When KNdPdO3 (C2/m) is calculated with r2SCAN meta-GGA, the Frohlich coupling (hole) is 5.0 and the Frohlich coupling (electron) is 2.3.